crystal & symmetry & functional & result \\
\hline
La2Pt4Sn3Sb & P-4m2 & r2SCAN & electric field gradient (EFG) V$_{zz}$ at lanthanum nuclei -2.23 ×10²¹ V/m²; EFG asymmetry parameter η at the La site 0.99; magnitude of the La quadrupole coupling constant 11.1 MHz; maximum lanthanum nuclear quadrupole resonance (NQR) frequency 2.13 MHz; electric field gradient (EFG) V$_{zz}$ at antimony nuclei -12.5 ×10²¹ V/m²; EFG asymmetry parameter η at the Sb site 0.00 \\
orthorhombic ReNaO$_2$F$_2$ & Cmcm, no. 63 & r2SCAN & electric field gradient (EFG) V$_{zz}$ at sodium nuclei 0.85 ×10²¹ V/m²; EFG asymmetry parameter η at the Na site 0.52; magnitude of the Na quadrupole coupling constant 2.13 MHz; maximum sodium nuclear quadrupole resonance (NQR) frequency 1.11 MHz; electric field gradient (EFG) V$_{zz}$ at rhenium nuclei -15.6 ×10²¹ V/m²; EFG asymmetry parameter η at the Re site 0.26 \\
Zr4InGaC2 & P-6m2 & r2SCAN & electric field gradient (EFG) V$_{zz}$ at indium nuclei -26.8 ×10²¹ V/m²; EFG asymmetry parameter η at the In site 0.00; magnitude of the In quadrupole coupling constant 500 MHz; maximum indium nuclear quadrupole resonance (NQR) frequency 83.3 MHz; electric field gradient (EFG) V$_{zz}$ at gallium nuclei -17.6 ×10²¹ V/m²; EFG asymmetry parameter η at the Ga site 0.00 \\
orthorhombic Ag$_3$PdLa$_2$ & Pmm2, no. 25 & r2SCAN & electric field gradient (EFG) V$_{zz}$ at palladium nuclei 9.03 ×10²¹ V/m²; EFG asymmetry parameter η at the Pd site 0.69; magnitude of the Pd quadrupole coupling constant 144 MHz; maximum palladium nuclear quadrupole resonance (NQR) frequency 40.1 MHz \\
Sr3CuIn3 & C2/m & r2SCAN & electric field gradient (EFG) V$_{zz}$ at copper nuclei -4.21 ×10²¹ V/m²; EFG asymmetry parameter η at the Cu site 0.26; magnitude of the Cu quadrupole coupling constant 22.4 MHz; maximum copper nuclear quadrupole resonance (NQR) frequency 11.3 MHz \\
monoclinic Cr$_2$Ti$_4$C$_3$As$_3$ & C2/c, no. 15 & r2SCAN & electric field gradient (EFG) V$_{zz}$ at chromium nuclei 0.83 ×10²¹ V/m²; EFG asymmetry parameter η at the Cr site 0.39; magnitude of the Cr quadrupole coupling constant 3.00 MHz; maximum chromium nuclear quadrupole resonance (NQR) frequency 1.54 MHz \\
Ba2CeCu2Se5 & C2/m & r2SCAN+rVV10 & electric field gradient (EFG) V$_{zz}$ at barium nuclei 4.88 ×10²¹ V/m²; EFG asymmetry parameter η at the Ba site 0.69; magnitude of the Ba quadrupole coupling constant 27.8 MHz; maximum barium nuclear quadrupole resonance (NQR) frequency 15.0 MHz; electric field gradient (EFG) V$_{zz}$ at copper nuclei 1.34 ×10²¹ V/m²; EFG asymmetry parameter η at the Cu site 0.08 \\
monoclinic C$_8$H$_{20}$ClLiO$_8$ & C2/c, no. 15 & r2SCAN+rVV10 & electric field gradient (EFG) V$_{zz}$ at lithium nuclei -0.051 ×10²¹ V/m²; EFG asymmetry parameter η at the Li site 0.85; magnitude of the Li quadrupole coupling constant 0.049 MHz; maximum lithium nuclear quadrupole resonance (NQR) frequency 0.027 MHz; electric field gradient (EFG) V$_{zz}$ at chlorine nuclei -0.52 ×10²¹ V/m²; EFG asymmetry parameter η at the Cl site 0.52 \\
orthorhombic MgSiN$_2$ & - & r2SCAN & electric field gradient (EFG) V$_{zz}$ at magnesium nuclei -0.97 ×10²¹ V/m²; EFG asymmetry parameter η at the Mg site 0.81; magnitude of the Mg quadrupole coupling constant 4.68 MHz; maximum magnesium nuclear quadrupole resonance (NQR) frequency 1.28 MHz; electric field gradient (EFG) V$_{zz}$ at silicon nuclei 0.31 ×10²¹ V/m²; EFG asymmetry parameter η at the Si site 0.69 \\
cubic Ga$_{12}$AgLa$_4$ & Im$\bar{3}$m, no. 229 & r2SCAN & electric field gradient (EFG) V$_{zz}$ at lanthanum nuclei 7.04 ×10²¹ V/m²; EFG asymmetry parameter η at the La site 0.00; magnitude of the La quadrupole coupling constant 35.1 MHz; maximum lanthanum nuclear quadrupole resonance (NQR) frequency 7.52 MHz; electric field gradient (EFG) V$_{zz}$ at silver nuclei 0.00 ×10²¹ V/m² \\
monoclinic AgRbHCl$_3$ & C2/m, no. 12 & r2SCAN+rVV10 & electric field gradient (EFG) V$_{zz}$ at rubidium nuclei -1.56 ×10²¹ V/m²; EFG asymmetry parameter η at the Rb site 0.09; magnitude of the Rb quadrupole coupling constant 5.03 MHz; maximum rubidium nuclear quadrupole resonance (NQR) frequency 2.52 MHz; electric field gradient (EFG) V$_{zz}$ at silver nuclei -20.2 ×10²¹ V/m²; EFG asymmetry parameter η at the Ag site 0.02 \\
monoclinic Mn$_2$K$_3$Cl$_9$ & C2/c, no. 15 & r2SCAN+U+rVV10 & electric field gradient (EFG) V$_{zz}$ at manganese nuclei -4.23 ×10²¹ V/m²; EFG asymmetry parameter η at the Mn site 0.41; magnitude of the Mn quadrupole coupling constant 33.8 MHz; maximum manganese nuclear quadrupole resonance (NQR) frequency 9.82 MHz \\
rhombohedral Li$_2$Si & R$\bar{3}$m, no. 166 & r2SCAN & electric field gradient (EFG) V$_{zz}$ at silicon nuclei -2.72 ×10²¹ V/m²; EFG asymmetry parameter η at the Si site 0.00 \\
monoclinic ScBe$_2$KF$_8$ & C2/m, no. 12 & r2SCAN & electric field gradient (EFG) V$_{zz}$ at potassium nuclei -1.91 ×10²¹ V/m²; EFG asymmetry parameter η at the K site 0.01; magnitude of the K quadrupole coupling constant 2.79 MHz; maximum potassium nuclear quadrupole resonance (NQR) frequency 1.39 MHz; electric field gradient (EFG) V$_{zz}$ at beryllium nuclei -0.45 ×10²¹ V/m²; EFG asymmetry parameter η at the Be site 0.08 \\
rhombohedral InPd$_2$Mg$_2$ & R$\bar{3}$m, no. 166 & r2SCAN & electric field gradient (EFG) V$_{zz}$ at magnesium nuclei 0.35 ×10²¹ V/m²; EFG asymmetry parameter η at the Mg site 0.00; magnitude of the Mg quadrupole coupling constant 1.70 MHz; maximum magnesium nuclear quadrupole resonance (NQR) frequency 0.510 MHz; electric field gradient (EFG) V$_{zz}$ at palladium nuclei -4.92 ×10²¹ V/m²; EFG asymmetry parameter η at the Pd site 0.00 \\
tetragonal ZnFr$_3$Br$_5$ & I4/mcm, no. 140 & r2SCAN+rVV10 & electric field gradient (EFG) V$_{zz}$ at zinc nuclei -0.099 ×10²¹ V/m²; EFG asymmetry parameter η at the Zn site 0.00; magnitude of the Zn quadrupole coupling constant 0.291 MHz; maximum zinc nuclear quadrupole resonance (NQR) frequency 0.087 MHz \\
trigonal In$_3$Y$_9$N$_2$ & P$\bar{3}$m1, no. 164 & r2SCAN & electric field gradient (EFG) V$_{zz}$ at nitrogen nuclei 0.01 ×10²¹ V/m² \\
tetragonal CuIr$_3$Rh$_{12}$ & P4/mmm, no. 123 & r2SCAN & electric field gradient (EFG) V$_{zz}$ at copper nuclei 1.25 ×10²¹ V/m²; EFG asymmetry parameter η at the Cu site 0.00; magnitude of the Cu quadrupole coupling constant 6.64 MHz; maximum copper nuclear quadrupole resonance (NQR) frequency 3.32 MHz \\
rhombohedral YbBaPBr & R3m, no. 160 & r2SCAN+rVV10 & electric field gradient (EFG) V$_{zz}$ at barium nuclei -1.82 ×10²¹ V/m²; EFG asymmetry parameter η at the Ba site 0.00; magnitude of the Ba quadrupole coupling constant 10.4 MHz; maximum barium nuclear quadrupole resonance (NQR) frequency 5.20 MHz; electric field gradient (EFG) V$_{zz}$ at phosphorus nuclei 1.08 ×10²¹ V/m²; EFG asymmetry parameter η at the P site 0.00 \\
CuCo3Pd2Se8 & R3m & r2SCAN & electric field gradient (EFG) V$_{zz}$ at copper nuclei -0.86 ×10²¹ V/m²; EFG asymmetry parameter η at the Cu site 0.00; magnitude of the Cu quadrupole coupling constant 4.55 MHz; maximum copper nuclear quadrupole resonance (NQR) frequency 2.28 MHz; electric field gradient (EFG) V$_{zz}$ at cobalt nuclei -2.24 ×10²¹ V/m²; EFG asymmetry parameter η at the Co site 0.34 \\
tetragonal Cu$_4$Sb & I4/m, no. 87 & r2SCAN & electric field gradient (EFG) V$_{zz}$ at copper nuclei 1.80 ×10²¹ V/m²; EFG asymmetry parameter η at the Cu site 0.60; magnitude of the Cu quadrupole coupling constant 9.59 MHz; maximum copper nuclear quadrupole resonance (NQR) frequency 5.07 MHz; electric field gradient (EFG) V$_{zz}$ at antimony nuclei -3.50 ×10²¹ V/m²; EFG asymmetry parameter η at the Sb site 0.00 \\
monoclinic ThBaK$_2$O$_4$ & P2/m, no. 10 & r2SCAN & electric field gradient (EFG) V$_{zz}$ at barium nuclei 22.3 ×10²¹ V/m²; EFG asymmetry parameter η at the Ba site 0.80; magnitude of the Ba quadrupole coupling constant 127 MHz; maximum barium nuclear quadrupole resonance (NQR) frequency 70.0 MHz; electric field gradient (EFG) V$_{zz}$ at thorium nuclei 51.7 ×10²¹ V/m²; EFG asymmetry parameter η at the Th site 0.24 \\
TiPdPtZn & I-4m2 & r2SCAN & electric field gradient (EFG) V$_{zz}$ at titanium nuclei -0.21 ×10²¹ V/m²; EFG asymmetry parameter η at the Ti site 0.00; magnitude of the Ti quadrupole coupling constant 1.27 MHz; maximum titanium nuclear quadrupole resonance (NQR) frequency 0.273 MHz; EFG asymmetry parameter η at the Pd site 0.00 \\
Ca6Au3Zn & P21/m & r2SCAN & electric field gradient (EFG) V$_{zz}$ at zinc nuclei -0.44 ×10²¹ V/m²; magnitude of the Zn quadrupole coupling constant 1.31 MHz; maximum zinc nuclear quadrupole resonance (NQR) frequency 0.393 MHz \\
orthorhombic AuNiLaCa & Amm2, no. 38 & r2SCAN & electric field gradient (EFG) V$_{zz}$ at calcium nuclei -0.77 ×10²¹ V/m²; EFG asymmetry parameter η at the Ca site 0.93; magnitude of the Ca quadrupole coupling constant 0.760 MHz; maximum calcium nuclear quadrupole resonance (NQR) frequency 0.148 MHz \\
hexagonal Zn$_6$Ce$_2$Ge$_3$ & P$\bar{6}$2m, no. 189 & r2SCAN & electric field gradient (EFG) V$_{zz}$ at germanium nuclei 4.95 ×10²¹ V/m²; EFG asymmetry parameter η at the Ge site 0.02; magnitude of the Ge quadrupole coupling constant 23.4 MHz; maximum germanium nuclear quadrupole resonance (NQR) frequency 3.91 MHz \\
AgMgMnCl6 & P-31c & r2SCAN+U & electric field gradient (EFG) V$_{zz}$ at silver nuclei -1.47 ×10²¹ V/m²; EFG asymmetry parameter η at the Ag site 0.00; electric field gradient (EFG) V$_{zz}$ at magnesium nuclei 0.15 ×10²¹ V/m²; EFG asymmetry parameter η at the Mg site 0.00; magnitude of the Mg quadrupole coupling constant 0.732 MHz; maximum magnesium nuclear quadrupole resonance (NQR) frequency 0.220 MHz \\
monoclinic AcSr$_2$KS$_4$ & P2/m, no. 10 & r2SCAN+rVV10 & electric field gradient (EFG) V$_{zz}$ at potassium nuclei -0.32 ×10²¹ V/m²; EFG asymmetry parameter η at the K site 0.15; magnitude of the K quadrupole coupling constant 0.461 MHz; maximum potassium nuclear quadrupole resonance (NQR) frequency 0.232 MHz; electric field gradient (EFG) V$_{zz}$ at actinium nuclei -14.1 ×10²¹ V/m²; EFG asymmetry parameter η at the Ac site 0.22 \\
orthorhombic PdNi$_5$Co$_2$ & Pbam, no. 55 & r2SCAN & electric field gradient (EFG) V$_{zz}$ at cobalt nuclei 1.18 ×10²¹ V/m²; EFG asymmetry parameter η at the Co site 0.27; magnitude of the Co quadrupole coupling constant 12.0 MHz; maximum cobalt nuclear quadrupole resonance (NQR) frequency 2.54 MHz; electric field gradient (EFG) V$_{zz}$ at palladium nuclei -0.75 ×10²¹ V/m²; EFG asymmetry parameter η at the Pd site 0.95 \\
Y2Cu2In3 & C2/m & r2SCAN & electric field gradient (EFG) V$_{zz}$ at yttrium nuclei 1.88 ×10²¹ V/m²; EFG asymmetry parameter η at the Y site 0.38; electric field gradient (EFG) V$_{zz}$ at copper nuclei 2.19 ×10²¹ V/m²; EFG asymmetry parameter η at the Cu site 0.78; magnitude of the Cu quadrupole coupling constant 11.7 MHz; maximum copper nuclear quadrupole resonance (NQR) frequency 6.39 MHz \\
tetragonal NiCaGeSi$_2$ & I4mm, no. 107 & r2SCAN & electric field gradient (EFG) V$_{zz}$ at calcium nuclei 0.88 ×10²¹ V/m²; EFG asymmetry parameter η at the Ca site 0.00; magnitude of the Ca quadrupole coupling constant 0.872 MHz; maximum calcium nuclear quadrupole resonance (NQR) frequency 0.187 MHz; electric field gradient (EFG) V$_{zz}$ at nickel nuclei -1.59 ×10²¹ V/m²; EFG asymmetry parameter η at the Ni site 0.00 \\
monoclinic Ta$_6$O & C2/m, no. 12 & r2SCAN & electric field gradient (EFG) V$_{zz}$ at oxygen nuclei -2.68 ×10²¹ V/m²; EFG asymmetry parameter η at the O site 0.45; magnitude of the O quadrupole coupling constant 1.66 MHz; maximum oxygen nuclear quadrupole resonance (NQR) frequency 0.481 MHz \\